Calculated properties

compound & symmetry & case & functional & remark & result \\
\hline
In1 Mg1 Pd1 Ti1 & P4mm, #99 & - & PBEsol & doubtful & mean Fermi velocity 2.760 10⁵ m/s \\
Bi2 P1 S1 & R-3m, #166 & on the lattice of Bi2AsS & N12 & - & mean Fermi velocity 8.177 10⁵ m/s \\
C2 Ni1 Yb1 & Amm2, #38 & - & PBEsol & - & mean Fermi velocity 0.432 10⁵ m/s; spin polarisation near the Fermi level -33.63 %; largest spin moment on one atom 0.104 μB \\
Pt2AuAl & P4/mmm & - & HSE06 & doubtful & mean Fermi velocity 13.45 10⁵ m/s \\
MoZrN2 & P-6m2 & - & r2SCAN & doubtful & mean Fermi velocity 2.573 10⁵ m/s \\
In2AuAg & Fm-3m & on the lattice of Mg2AuAg & PBEsol & doubtful & mean Fermi velocity 10.34 10⁵ m/s \\
Pt3 Rh1 & Pm-3m, #221 & at 2 GPa & SCAN & doubtful & mean Fermi velocity 3.493 10⁵ m/s \\
Cd1 Nb1 Pt2 & P4/mmm, #123 & - & PBEsol & doubtful & mean Fermi velocity 6.265 10⁵ m/s \\